Simulation summary

* Hf3N (space group R-3c, no. 167): r2SCAN meta-GGA formation energy from the elements -1.03 eV per atom